First-principles data

1. PbZnTe2 in R-3m: AM05 unit cell volume (hexagonal axes) 339.5 Å³, number of formula units Z 3
2. W-Ir-Pt compound W2IrPt in No. 47: LDA unit cell volume 58.34 Å³, number of atoms in the cell 4, volume per atom 14.58 Å³
3. InAlCl6 (indium aluminum chloride) in No. 5: rVV10 unit cell volume (16 atoms) 395.4 Å³
4. Ru-Ir-Co compound Ru3IrCo3 in No. 160: PBEsol unit-cell volume (hexagonal axes, 21 atoms) 259.4 Å³
5. Nd2GeI2 in No. 164: HSE06+D3 cell volume V (Z = 1) 168.1 Å³
6. Ti-Co-Ir-Al compound TiCoIrAl in No. 47: revPBE conventional cell volume 55.22 Å³, number of atoms in the cell 4, volume per atom 13.80 Å³
7. Mg-Tl-Al compound Mg2TlAl2 in No. 10: PET-MAD-S 1.6 (machine-learned potential) unit cell volume 103.9 Å³, number of atoms in the cell 5
8. Sr3SnTi2O9 in P4/mmm: PBE+U volume of the unit cell 195.0 Å³, number of atoms in the cell 15
9. Ir-Cu-Ni-Al compound IrCuNi2Al4 in No. 166: PET-OMat-S (machine-learned potential) cell volume V (hexagonal axes, Z = 3) 307.8 Å³, volume per atom 12.82 Å³
10. Th-Rh-Pd compound ThRhPd2 in No. 123: r2SCAN+rVV10 unit-cell volume 142.5 Å³, number of formula units Z 2
11. Pb2SnS3 (lead tin sulfide) in No. 38: SevenNet-0 (machine-learned potential) cell volume V 641.7 Å³, number of atoms in the cell 24
12. fcc Cu: PBEsol cell volume V 45.37 Å³, number of atoms in the cell 4